## monoclinic YPt8Sb2 in C2/m, monoclinic
DFT (r2SCAN) results
yttrium electric field gradient (Vzz): 10.3 ×10²¹ V/m²
(Vxx − Vyy)/Vzz at the Y site: 0.91
antimony electric field gradient (Vzz): -5.24 ×10²¹ V/m²
(Vxx − Vyy)/Vzz at the Sb site: 0.13
size of the Sb NMR quadrupolar coupling CQ: 68.9 MHz
maximum antimony nuclear quadrupole resonance (NQR) frequency: 20.6 MHz

## monoclinic BaReO4F in C2/m, monoclinic
DFT (r2SCAN) results
barium electric field gradient (Vzz): -9.10 ×10²¹ V/m²
(Vxx − Vyy)/Vzz at the Ba site: 0.14
size of the Ba NMR quadrupolar coupling CQ: 51.9 MHz
maximum barium nuclear quadrupole resonance (NQR) frequency: 26.0 MHz
rhenium electric field gradient (Vzz): 21.6 ×10²¹ V/m²
(Vxx − Vyy)/Vzz at the Re site: 0.47